Within DFT-PBEsol, ordered Zr0.75Hf0.25O2 [Pmm2, no. 25] is found to have a distance from Hf to its farthest first-shell neighbor of 2.062 Å.